GGA-PBE run on rock-salt SnSb finished: conventional cell volume = 236.3 Å³, number of formula units Z = 4
r²SCAN+D3(BJ) run on CuSnO3 in No. 51 finished: unit cell volume (Z = 2) = 115.5 Å³
r²SCAN run on InGaPSb in No. 156 finished: unit cell volume = 108.9 Å³, number of formula units Z = 1, volume per atom = 27.23 Å³
r²SCAN run on MnSn2Se3 in No. 11 finished: volume of the unit cell (Z = 2) = 337.0 Å³
MACE-MPA-0 (machine-learned potential) run on Hf2Nb2N3 in No. 44 finished: volume of the unit cell = 177.3 Å³, number of atoms in the cell = 14, volume per atom = 12.66 Å³
GGA-PBEsol run on RuSi2 in No. 225 finished: conventional cell volume = 178.3 Å³, number of formula units Z = 4, volume per atom = 14.86 Å³
PET-OMat-S (machine-learned potential) run on Y4LuP5 in No. 87 finished: volume of the unit cell (20 atoms) = 450.0 Å³
PET-OMat-S (machine-learned potential) run on AgAuInBSe4 in No. 82 finished: unit-cell volume = 383.7 Å³, number of formula units Z = 2